Computed values

We ran r2SCAN + SOC on holes in HgIn₄P₄S in R3m, #160 (remark: The undoped crystal's own electrons and holes change the coefficient by 10 μV/K or more up to 10¹⁸ per cm³ at 900 K, and the second set's often at heavier doping and lower temperature too. Those values hang on the gap, and on giving electrons and holes the same relaxation time. r2SCAN usually makes a gap too narrow. HSE06 gives these bands a gap of 1.16 eV) and found that its S at carrier concentration 1e+18 cm⁻³ and T = 900 K is 449 uV/K, its S at carrier concentration 1e+19 cm⁻³ and T = 900 K is 458 uV/K, its S at carrier concentration 1e+20 cm⁻³ and T = 900 K is 271 uV/K and its S at carrier concentration 1e+21 cm⁻³ and T = 900 K is 120 uV/K.
When Immm Na2PtO2(001) on C2/c SrAl4O7(001) is calculated with r2SCAN+rVV10 with HSE06 band edges, the VBO (Na₂PtO₂ relative to SrAl₄O₇) is 1.47 eV and the CBO (Na₂PtO₂ relative to SrAl₄O₇) is -0.935 eV.
When TaSe2 in P-6m2 is calculated with rVV10, the lowest zone-center optical phonon frequency (negative if imaginary) is 14.13 cm⁻¹.
We ran r2SCAN+rVV10 with HSE06 band edges on monolayer SnO on Ta2Se (remark: this method failed a lab check: a barrier's change between two contacts, against spectra) and found that its Schottky barrier height for electrons is 1.612 eV and its Schottky barrier height for holes is 2.376 eV.
We ran r2SCAN+U on Mn₈O₂₉Sr₁₆ in P1, #1 and found that its m*_DOS (electrons) is 4.2 m₀, its effective conduction band density of states (300 K) is 2.1e+20 per cm³, its energy separation to the next conduction band of the same spin is 0.68 eV, its absolute energy difference between the majority- and minority-spin conduction band edges is 0.03 eV, its effective mass of holes is 20 m₀ and its DOS effective mass m*_DOS (holes) is 12 m₀.
When CdCl₆RbSb in P312, #149 ((0001) biaxial strain, ε = +2.4%) is calculated with HSE06, the atomic volume is 34.0 Å3/atom.
When BaYCuS3 in Cmcm is calculated with Boltzmann equation in r2SCAN, the relative coherence contribution to the lattice thermal conductivity at 300 K (BTE, r2SCAN) is 5.89 %, the ratio of κ_L in the most conductive direction to that in the least conductive at 300 K (Boltzmann transport, r²SCAN) is 2.04, the r2SCAN BTE phonon thermal conductivity κ_ph in the direction of poorest heat conduction at 300 K is 1.71 W/(m K), the mean relative phonon linewidth at 300 K (BTE, r2SCAN) is 2.25 % and the average κ_L at 300 K (BTE, r2SCAN) is 2.47 W/(m K).
We ran r2SCAN+U+rVV10 on Br₂Co₂O₃Te in Pccn, #56 and found that its nearest-neighbour bond length d(Te–O) is 1.89 Å, its nearest-neighbour bond length d(Co–O) is 1.93 Å and its nearest-neighbour bond length d(Co–Br) is 2.40 Å.
We ran r2SCAN+rVV10 on P₄O₈ (tetraphosphorus octaoxide) in C2/c, #15 and found that its average Bader volume per P atom is 8.3 Å3 and its average Bader volume per O atom is 15.7 Å3.
We ran r2SCAN on Au₂Pt in I4/mmm, #139 and found that its volume-specific absorption cross-section σ_abs/V of a small sphere in H₂O (400–700 nm) is 19 μm²/μm³ and its volume-specific absorption cross-section σ_abs/V of a small sphere in H₂O (700–1350 nm) is 4.6 μm²/μm³.
We ran r2SCAN on As₄CdGe₂Zn in I4̄, #82 and found that its ΔE_f is -0.18 eV atom⁻¹.
When substitutional S on the P site (SP) in orthorhombic cadmium diphosphide (at (0.01, 0.73, 0.15) on Wyckoff site 4a, growth optimized to form this defect) is calculated with r2SCAN with HSE06 band edges, the energy of defect formation with the Fermi level at the gap centre is 1.46 eV.
We ran r2SCAN on In₁₂La₃Sc in P4/mmm, #123 and found that its unscreened intraband plasma energy is 5.13 eV, its minimum unscreened plasma energy over polarizations is 4.94 eV, its lowest plasmon excitation energy is 11.88 eV, its −ε_1/ε_2 at 633 nm is 0.79, its solar absorptance α_s (opaque) is 29 % and its daylight transmission at 10 nm thickness is 21 %.
We ran r2SCAN on Ag₂CuLa₃ in Cmmm, #65 and found that its average Bader volume per La atom is 24.7 Å3, its average Bader volume per Cu atom is 26.0 Å3 and its average Bader volume per Ag atom is 29.5 Å3.
We ran r2SCAN + SOC on mobile electrons in BiO₄Zr in P1̄, #2 and found that its (PF/τ)_max (300 K) is 4.5 ×10¹⁰ W/(m K² s), its (PF/τ)_max (600 K) is 10 ×10¹⁰ W/(m K² s) and its (PF/τ)_max (900 K) is 14 ×10¹⁰ W/(m K² s).
We ran r2SCAN on Ga₄N₃P in P3m1, #156 and found that its atomic volume is 13.3 Å3/atom.
When Bi2O2Se in I4/mmm (-1% uniaxial strain along [100]) is calculated with HSE06, the calculated direct band gap is 2.089 eV.
We ran r2SCAN on Ce2AgS4 in Fdd2 and found that its occupied S 3p band center relative to the Fermi level is -2.58 eV.
When CaLaPdPt in Amm2 is calculated with r2SCAN, the bandgap calculated with spin–orbit coupling (SOC) is 0.00 eV.
We ran r2SCAN on CoFeGa₂ in I4/mmm, #139 and found that its C11 is 279 GPa, its C12 is 84.1 GPa, its C13 is 125 GPa, its C33 is 185 GPa, its C44 is 89.5 GPa and its C66 is 84.7 GPa.
We ran r2SCAN on Hf₂Sc₂Zr in R3̄m, #166 and found that its product of resistivity and electron mean free path along the least favourable axis is 31.8 ×10⁻¹⁶ Ω m².
When a (100) slab of NaCuF₃ (sodium trifluorocuprate) in Pnma, #62 (film thickness 11.1 Å) is calculated with r2SCAN+D3(BJ), the CBM depth below vacuum is 5.63 eV.
When Ni₃ScSi₂ in C2/m, #12 is calculated with r2SCAN, the average Bader volume per Sc atom is 10.6 Å3, the average Bader volume per Ni atom is 13.3 Å3 and the average Bader volume per Si atom is 13.8 Å3.
We ran r2SCANh on NiO₄Te in P2₁/c, #14 and found that its calculated band-gap energy is 2.32 eV.
We ran r2SCAN+rVV10 on Cl₅NbOTl₂ in I4mm, #107 and found that its hole effective mass in the ab plane is 2.6 m₀ and its effective hole mass along the crystallographic c axis is 2.0 m₀.
We ran r2SCAN on kilchoanite (tricalcium disilicate) and found that its bulk modulus divided by modulus of rigidity is 1.88, its P-wave velocity V_P is 7.22 km/s, its transverse elastic wave velocity v_t is 4.03 km/s, its average elastic wave velocity v_m is 4.49 km/s, its Debye temperature θ_D is 564 K and its κ_L,min is 1.5 W/(m K).
We ran r2SCAN+rVV10 with HSE06 band edges on Fm-3m Ag(110) on R-3c InBO3(10-11) (remark: this method failed a lab check: a barrier's change between two metals on one substrate) and found that its Schottky barrier height for electrons is 1.35 eV and its Schottky barrier height for holes is 3.41 eV.
We ran r2SCAN+rVV10 on MgO₆SnZr₂ in Pc, #7 and found that its calculated minimum direct band gap is 0.99 eV.
When Ge₂PtRh₃ in Pmc2₁, #26 is calculated with r2SCAN, the unscreened intraband plasma energy is 2.96 eV, the minimum unscreened plasma energy over polarizations is 2.70 eV, the lowest plasmon excitation energy is 22.40 eV, the −ε_1/ε_2 at 633 nm is 0.03, the solar absorptance α_s (opaque) is 41 % and the daylight transmission at 10 nm thickness is 22 %.
When holes in GaInMgTe₄ in I4̄, #82 is calculated with r2SCAN + SOC, the S at carrier concentration 1e+18 cm⁻³ and T = 600 K is 588 uV/K, the S at carrier concentration 1e+19 cm⁻³ and T = 600 K is 391 uV/K, the S at carrier concentration 1e+20 cm⁻³ and T = 600 K is 204 uV/K and the S at carrier concentration 1e+21 cm⁻³ and T = 600 K is 75 uV/K.
We ran HSE06 on Pd₆SbSc in P4/mmm, #123 and found that its mean density of states in a window of roughly ±0.2 eV centred on E_F is 0.294 states/eV per atom.
When CuNiSc₂ in P4/mmm, #123 is calculated with r2SCAN, the volume-specific absorption cross-section σ_abs/V of a small sphere in H₂O (400–700 nm) is 23 μm²/μm³ and the volume-specific absorption cross-section σ_abs/V of a small sphere in H₂O (700–1350 nm) is 10 μm²/μm³.